With DFT (r2SCAN), we obtain for the (10-12) face of trigonal Bi2Mg2La (P-3m1) a work function of 3.57 eV.

With DFT (PBEsol), we obtain for the (110) face of tetragonal NbTi8 (I4/mmm) (6.1 Å thick film) a work function of 4.13 eV.

Calculations on the (11-20) surface of WTiSiC3 (P3m1) (9.5 Å film) with sX-LDA (remark: doubtful: this k-mesh is coarse for a metal) yield a work function of 4.33 eV.

Calculations on the (110) face of cubic Ni2Ta3Si (Fd-3m) (half a layer of Ni termination above 2 Ta) with DFT (r2SCAN) yield a work function of 4.00 eV.

Calculations on the (100) surface of La2Rh6B (Fm-3m) (ending in half a plane of La2Rh2 over Rh4B) with DFT (r2SCAN) yield a work function of 2.82 eV.

With hybrid DFT (HSE06), we obtain for a (110)-oriented film of GaZnScCa (thickness of about 7 Å, with substitution of the outermost Ca by Ba) a work function of 2.40 eV.

With DFT (r2SCAN), we obtain for the (001) face of orthorhombic MnZrSi2 (Immm) (2 Zr termination above ZrSi2) a work function of 3.21 eV.

With DFT (r2SCAN), we obtain for the (101) face of tetragonal Co2CaAs2 (I4/mmm) (half a layer of Ca termination above Co) a work function of 3.18 eV.

With DFT (r2SCAN), we obtain for the (20-21) face of hexagonal Ti3Si (P63/mmc) a work function of 4.09 eV.

Calculations on the (110) face of cubic tungsten dioxide (Fm-3m) (13.8 Å thick film) with vdW-DF3-opt2 yield a work function of 4.29 eV. As measured, WO2 (P21/c) has a work function of 4.95 eV.

With r2SCAN+rVV10, we obtain for the (111) face of α-iron a work function of 3.85 eV. Experimentally, the (111) surface of Fe (Im-3m) has a work function of 4.3 eV (single crystal, (111) face).

Calculations on the (10-10) face of D019 Ir3Mo (4.7 Å thick film) with DFT (PBEsol) yield a work function of 5.00 eV.

With MVS, we obtain for the (101) face of tetragonal PdRuTi4 (P4/mmm) (8.7 Å thick film) a work function of 3.33 eV.

With optB86b-vdW+SOC, we obtain for the (100) face of orthorhombic Mn5Ge (Cmmm) (3.7 Å thick film) (remark: doubtful) a work function of 4.84 eV.

With r2SCAN+rVV10, we obtain for the (100) face of tetragonal Cu2GeSe4 (I-42m) a work function of 4.95 eV.

With DFT (r2SCAN), we obtain for a (111) film of K2TcCl6 (about 11 Å thick, with Ag for the outermost K) a work function of 6.21 eV.

With hybrid DFT (HSE06), we obtain for the (110) face of tetragonal Ca3Sr2Ba (P4/mmm) (9.7 Å thick film) (remark: doubtful: the cells may differ in a second way, such as a distortion that only some of them made, so their differences needn't come from the stated change) a work function of 2.52 eV.

Calculations on the (011) face of orthorhombic Nb2LaN3 (Immm) (half a layer of La termination above N) with DFT (r2SCAN) yield a work function of 1.83 eV.

With DFT (r2SCAN), we obtain for the (010) face of orthorhombic beryllium diboride (Cmcm) a work function of 3.88 eV.

With r2SCAN+rVV10, we obtain for the (11-22) face of hexagonal Ni2SbAs (P-6m2) (spin polarization neglected) a work function of 4.72 eV.

Calculations on the (010) face of orthorhombic Mo3Ti (Immm) with DFT (r2SCAN) yield a work function of 4.56 eV.

With DFT (r2SCAN), we obtain for the (110) face of tetragonal Sn2AlZr5 (I4/mcm) (2 Zr termination above Sn) a work function of 3.59 eV.

With DFT (r2SCAN), we obtain for the (0001) face of NiAs-type niobium monosulfide (half a layer of S termination above Nb) a work function of 5.09 eV.

Calculations on the (110) face of tetragonal NiCo2B (I-4) (11.8 Å thick film) with DFT (r2SCAN) (remark: doubtful: the cells may differ in a second way, such as a distortion that only some of them made, so their differences needn't come from the stated change) yield a work function of 4.88 eV.